DFT results

triclinic CuHg2NiF8 (space group P-1) | r²SCAN+U | 2p-projected electron count per F site in the occupied bands 5.7 | mean energy of the filled fluorine 2p states measured from the valence band edge -2.92 eV
monoclinic La2PtGe (space group P21/m) | r²SCAN | 4s-projected electron count per Ge site in the occupied bands 1.4 | germanium 4s band centre (filled states only, Fermi level at zero) -8.08 eV | 4p-projected electron count per Ge site in the occupied bands 3.0 | germanium 4p band centre (filled states only, Fermi level at zero) -1.78 eV
monoclinic Au2InGa (space group C2/m) | r²SCAN | 5d-projected electron count per Au site in the occupied bands 9.6 | gold 5d band centre (filled states only, Fermi level at zero) -4.84 eV | 5s-projected electron count per In site in the occupied bands 1.4 | indium 5s band centre (filled states only, Fermi level at zero) -5.09 eV | 5p-projected electron count per In site in the occupied bands 1.8 | indium 5p band centre (filled states only, Fermi level at zero) -3.74 eV
Na2NiVF7 (space group Imma) | r²SCAN+U | 3d-projected electron count per Ni site in the occupied bands 8.1 | mean energy of the filled nickel 3d states measured from the valence band edge -2.99 eV | 3d-projected electron count per V site in the occupied bands 2.9 | mean energy of the filled vanadium 3d states measured from the valence band edge -2.36 eV | 2p-projected electron count per F site in the occupied bands 5.7 | mean energy of the filled fluorine 2p states measured from the valence band edge -4.74 eV